Within r2SCAN with spin–orbit coupling, hole carriers in vendidaite (Al<sub>2</sub>(SO<sub>4</sub>)(OH)<sub>3</sub>Cl·6H<sub>2</sub>O) (remark: The holes are so heavy that they may hop rather than move in bands, which the calculation assumes) is found to have a maximum power factor divided by relaxation time at 300 K of 3.3 ×10¹⁰ W/(m K² s), a maximum power factor divided by relaxation time at 600 K of 3.1 ×10¹⁰ W/(m K² s) and a maximum power factor divided by relaxation time at 900 K of 2.8 ×10¹⁰ W/(m K² s).
Within r2SCAN with spin–orbit coupling, conduction-band electrons in cubic SrTiO<sub>3</sub> in Pm-3m, No. 221 is found to have a maximum power factor divided by relaxation time at 300 K of 25 ×10¹⁰ W/(m K² s), a maximum power factor divided by relaxation time at 600 K of 68 ×10¹⁰ W/(m K² s) and a maximum power factor divided by relaxation time at 900 K of 110 ×10¹⁰ W/(m K² s).
Conduction-band electrons in In<sub>5</sub>As<sub>3</sub>Se<sub>3</sub> in Pmm2, No. 25 was studied in HSE06 with spin–orbit coupling, where its maximum power factor divided by relaxation time at 300 K equals 1.2 ×10¹⁰ W/(m K² s), its maximum power factor divided by relaxation time at 600 K equals 3.2 ×10¹⁰ W/(m K² s) and its maximum power factor divided by relaxation time at 900 K equals 5.7 ×10¹⁰ W/(m K² s).
Holes in ZnSiSb2 in I-42d was studied in r2SCAN with spin–orbit coupling (remark: The undoped crystal's own electrons and holes change the coefficient by 10 μV/K or more up to 10¹⁹ per cm³ at 900 K, and the second set's often at heavier doping and lower temperature too. Those values hang on the gap, and on giving electrons and holes the same relaxation time. r2SCAN usually makes a gap too narrow. HSE06 gives these bands a gap of 1.02 eV), where its peak relaxation-time-normalized power factor at 300 K with S at least 100 μV K⁻¹ in absolute value equals 4.4 ×10¹⁰ W/(m K² s), its peak relaxation-time-normalized power factor at 600 K with S at least 100 μV K⁻¹ in absolute value equals 16 ×10¹⁰ W/(m K² s) and its peak relaxation-time-normalized power factor at 900 K with S at least 100 μV K⁻¹ in absolute value equals 37 ×10¹⁰ W/(m K² s).
Hole carriers in Zn<sub>2</sub>TiO<sub>4</sub> in Fd-3m, No. 227 was studied in HSE06 with spin–orbit coupling, where its maximum power factor divided by relaxation time at 300 K equals 15 ×10¹⁰ W/(m K² s), its maximum power factor divided by relaxation time at 600 K equals 47 ×10¹⁰ W/(m K² s) and its maximum power factor divided by relaxation time at 900 K equals 66 ×10¹⁰ W/(m K² s).
Within r2SCAN with spin–orbit coupling, holes in CuInMo2O8 in C2/c (remark: The undoped crystal's own electrons and holes change the coefficient by 10 μV/K or more up to 10¹⁹ per cm³ at 600 K and up to 10²⁰ at 900 K, and the second set's often at heavier doping and lower temperature too. Those values, of which some even have their sign reversed, hang on the gap, and on giving electrons and holes the same relaxation time. r2SCAN usually makes a gap too narrow. HSE06 gives these bands a gap of 1.18 eV) is found to have a maximum power factor divided by relaxation time at 300 K of 10 ×10¹⁰ W/(m K² s), a maximum power factor divided by relaxation time at 600 K of 15 ×10¹⁰ W/(m K² s) and a maximum power factor divided by relaxation time at 900 K of 16 ×10¹⁰ W/(m K² s).
Conduction-band electrons in Li<sub>3</sub>CuO<sub>3</sub> in P4<sub>2</sub>/mnm, No. 136 was studied in HSE06 with spin–orbit coupling, where its maximum power factor divided by relaxation time at 300 K equals 12 ×10¹⁰ W/(m K² s), its maximum power factor divided by relaxation time at 600 K equals 21 ×10¹⁰ W/(m K² s) and its maximum power factor divided by relaxation time at 900 K equals 22 ×10¹⁰ W/(m K² s).
Within r2SCAN with spin–orbit coupling, electrons in MgZn3O4 in Cm is found to have a maximum power factor divided by relaxation time at 300 K of 2.0 ×10¹⁰ W/(m K² s), a maximum power factor divided by relaxation time at 600 K of 5.6 ×10¹⁰ W/(m K² s) and a maximum power factor divided by relaxation time at 900 K of 10 ×10¹⁰ W/(m K² s).
Conduction-band electrons in RbGeBr<sub>3</sub> in Pna2<sub>1</sub>, No. 33 was studied in r2SCAN with spin–orbit coupling, where its maximum power factor divided by relaxation time at 300 K equals 17 ×10¹⁰ W/(m K² s), its maximum power factor divided by relaxation time at 600 K equals 49 ×10¹⁰ W/(m K² s) and its maximum power factor divided by relaxation time at 900 K equals 80 ×10¹⁰ W/(m K² s).
Hole carriers in Zn(AsF<sub>6</sub>)<sub>2</sub> in P-1, No. 2 was studied in r2SCAN with spin–orbit coupling (remark: The holes are so heavy that they may hop rather than move in bands, which the calculation assumes), where its maximum power factor divided by relaxation time at 300 K equals 12 ×10¹⁰ W/(m K² s), its maximum power factor divided by relaxation time at 600 K equals 10 ×10¹⁰ W/(m K² s) and its maximum power factor divided by relaxation time at 900 K equals 8.6 ×10¹⁰ W/(m K² s).
Within r2SCAN with spin–orbit coupling, conduction-band electrons in La<sub>3</sub>BiO<sub>3</sub> in C2/m, No. 12 (remark: The undoped crystal's own electrons and holes change the coefficient by 10 μV/K or more up to 10¹⁸ per cm³ at 600 K and up to 10²⁰ at 900 K, and the second set's often at heavier doping and lower temperature too. Those values, of which some even have their sign reversed, hang on the gap, and on giving electrons and holes the same relaxation time. r2SCAN usually makes a gap too narrow. HSE06 gives these bands a gap of 0.89 eV) is found to have a maximum power factor divided by relaxation time at 300 K of 12 ×10¹⁰ W/(m K² s), a maximum power factor divided by relaxation time at 600 K of 23 ×10¹⁰ W/(m K² s) and a maximum power factor divided by relaxation time at 900 K of 29 ×10¹⁰ W/(m K² s).
Within r2SCAN with spin–orbit coupling, conduction-band electrons in lanarkite (Pb<sub>2</sub>O(SO<sub>4</sub>)) is found to have a maximum power factor divided by relaxation time at 300 K of 4.0 ×10¹⁰ W/(m K² s), a maximum power factor divided by relaxation time at 600 K of 10 ×10¹⁰ W/(m K² s) and a maximum power factor divided by relaxation time at 900 K of 16 ×10¹⁰ W/(m K² s).
Within HSE06 with spin–orbit coupling, holes in CaMg2Bi2 in P-3m1 is found to have a maximum power factor divided by relaxation time at 300 K of 3.1 ×10¹⁰ W/(m K² s), a maximum power factor divided by relaxation time at 600 K of 10 ×10¹⁰ W/(m K² s) and a maximum power factor divided by relaxation time at 900 K of 19 ×10¹⁰ W/(m K² s).
Hole carriers in LiInP<sub>2</sub>O<sub>7</sub> in P2<sub>1</sub>, No. 4 was studied in HSE06 with spin–orbit coupling (remark: The holes are so heavy that they may hop rather than move in bands, which the calculation assumes), where its maximum power factor divided by relaxation time at 300 K equals 7.3 ×10¹⁰ W/(m K² s), its maximum power factor divided by relaxation time at 600 K equals 5.8 ×10¹⁰ W/(m K² s) and its maximum power factor divided by relaxation time at 900 K equals 5.6 ×10¹⁰ W/(m K² s).
Within r2SCAN with spin–orbit coupling, hole carriers in pyrite-type RuS<sub>2</sub> in Pa-3, No. 205 (remark: The undoped crystal's own electrons and holes change the coefficient by 10 μV/K or more up to 10¹⁸ per cm³ at 600 K and up to 10¹⁹ at 900 K, and the second set's often at heavier doping and lower temperature too. Those values, of which some even have their sign reversed, hang on the gap, and on giving electrons and holes the same relaxation time. r2SCAN usually makes a gap too narrow. HSE06 gives these bands a gap of 1.72 eV) is found to have a maximum power factor divided by relaxation time at 300 K of 38 ×10¹⁰ W/(m K² s), a maximum power factor divided by relaxation time at 600 K of 58 ×10¹⁰ W/(m K² s) and a maximum power factor divided by relaxation time at 900 K of 64 ×10¹⁰ W/(m K² s).
Within HSE06 with spin–orbit coupling, hole carriers in Ba<sub>2</sub>YAg<sub>5</sub>S<sub>6</sub> in C2/m, No. 12 is found to have a maximum power factor divided by relaxation time at 300 K of 3.9 ×10¹⁰ W/(m K² s), a maximum power factor divided by relaxation time at 600 K of 8.7 ×10¹⁰ W/(m K² s) and a maximum power factor divided by relaxation time at 900 K of 16 ×10¹⁰ W/(m K² s).